Calculated properties

DFT-LDA gives orthorhombic vanadium(II) selenide [Cmcm] a net moment per formula unit of 0.00 μB.
r²SCAN gives La3PtAg [C2/m] a magnetic moment of 0.13 μB/formula unit.